Simulation summary

| compound | space group | method | result |
|---|---|---|---|
| ZrV2CN2 | P3m1 | r2SCAN | unit-cell volume 59.60 Å³; number of atoms in the cell 6 |
| L12 PdAu3 | Pm-3m | RPBE | conventional cell volume 71.00 Å³; number of atoms in the cell 4 |